First-principles data

## Sr2PdCuSb2 (P-6m2)
r²SCAN+rVV10 results
interband ε2 (0.5 eV): 10
interband ε2 (0.75 eV): 6.7
interband ε2 (1 eV): 9.9
interband ε2 (1.25 eV): 3.3
interband ε2 (1.5 eV): 7.5
interband ε2 (2 eV): 12

## Ga$_2$PtSc (Cmcm, No. 63)
DFT-r2SCAN results
mean interband ε2 from 800 to 2500 nm: 26

## In$_2$MgGeN$_4$ (I$\bar{4}$2m, No. 121)
r²SCAN+rVV10 results
volume: 14 Å³/atom

## C$_2$As$_2$F$_{12}$N$_2$Te$_4$ (P2$_1$/c, No. 14), P = 0.5 GPa
DFT (LDA) results
remark: doubtful
hole mass (harmonic mean over directions): 4.093 m_e